First-principles data

Compound, Space group, Theory, Remark, Result
CaYGaGeO₆, Pm, r2SCAN+rVV10, -, density 5.74 g/cm³; energy above competing phases 47 meV/atom; cohesive energy 5.89 eV/atom
FePdAl₂ intermetallic, Fm3̄m, r2SCAN+rVV10, -, density 6.83 g/cm³; energy above competing phases 46 meV/atom; cohesive energy 4.75 eV/atom; states at Fermi level 0.41 per eV per atom
V7S13, R3, DFT (r2SCAN), -, density 3.62 g/cm³; energy above competing phases 35 meV/atom; cohesive energy 4.62 eV/atom
KAsS₂, C2/c, r2SCAN+rVV10, -, density 2.67 g/cm³; energy above competing phases 47 meV/atom; cohesive energy 3.27 eV/atom
Co₇₉Hf₁₅Mo₆ metallic glass, -, DFT (r2SCAN), a learned potential made the glass, density 10.396 g/cm³; formation energy 0.005 eV/atom
Sc₃Ru₂Ir intermetallic, P4/mmm, DFT (r2SCAN), -, density 8.970 g/cm³; mean distance to the nearest neighbour 2.760 Å; lattice constant a 3.194 Å; lattice constant c 9.603 Å; mean distance from the Ir site to its 14 nearest neighbours 2.964 Å
a-Ge₇Sb₃₁Se₆₂, -, r2SCAN+rVV10, a learned potential made the glass, density 5.05 g/cm³
Magnéli phase V₇O₁₃, -, r2SCAN+U, -, density 4.66 g/cm³
scandium vanadium silicide (ScVSi), P4/nmm, DFT-PBEsol, -, density 4.25 g/cm³; energy above competing phases 23 meV/atom; states at Fermi level 0.99 per eV per atom
Ga₂Al₂PSbAs₂, Fmm2, DFT (r2SCAN), -, density 4.361 g/cm³; mean distance to the nearest neighbour 2.433 Å; lattice constant a 8.127 Å; lattice constant b 8.129 Å; lattice constant c 11.44 Å; mean distance from As to its 4 nearest neighbours 2.474 Å
amorphous Ta78Ti17Si5 oxide, -, r2SCAN+rVV10, a learned potential made the glass, density 6.76 g/cm³
a-Ge₂₂Sb₂₉Te₄₉, -, r2SCAN+rVV10, a learned potential made the glass, density 5.775 g/cm³; Young's modulus 26.606 GPa; mean coordination 2.867; mean bond length 2.805 Å; formation energy 0.042 eV/atom
SrCa₂Te₂I₂, R3̄m, DFT (r2SCAN), -, density 4.16 g/cm³; energy above competing phases 11 meV/atom; cohesive energy 3.79 eV/atom
Hf₂Zn₃ intermetallic, Cmcm, DFT (r2SCAN), -, density 10.69 g/cm³; energy above competing phases 22 meV/atom; cohesive energy 3.68 eV/atom; states at Fermi level 0.63 per eV per atom
V₆O₅F₁₉, P1, r2SCAN+U+rVV10, -, density 3.37 g/cm³
amorphous Y35Al25Zr23Hf17 oxide, -, r2SCAN+rVV10, a learned potential made the glass, density 5.606 g/cm³; Young's modulus 123.786 GPa; mean coordination of the cations 5.982; mean bond length 2.131 Å; formation energy -3.643 eV/atom